With r2SCAN+U, we obtain for NiAl2TiO6 in R3 (remark: the magnetic order is undecided) a net moment m per formula unit of 2.0 μ_B.
With r2SCAN+rVV10, we obtain for Al₂SnTe in P4̄m2 a net moment m per formula unit of 0.00 μ_B.
With r2SCAN+U+rVV10, we obtain for Cl₅FRb₂V in I4mm a net moment m per formula unit of 0.00 μ_B.
Calculations on Fe₄Mo in Fmmm with LDA (VWN) (remark: another spin order may be lower) yield a net moment m per formula unit of 8.56 μ_B.
Calculations on Hf4CN2S2 in P-3m1 with r2SCAN+rVV10 yield a net moment m per formula unit of 0.00 μ_B.
With DFT (r2SCAN), we obtain for C₂Mn₂Th in P3̄m1 a net moment m per formula unit of 0.00 μ_B.
Calculations on CoIO₆Rb in P312 with DFT (PBEsol) (remark: another spin order may be lower) yield a net moment m per formula unit of 1.00 μ_B.
Calculations on Ti7C in P3m1 with DFT (r2SCAN) yield a net moment m per formula unit of 0.00 μ_B.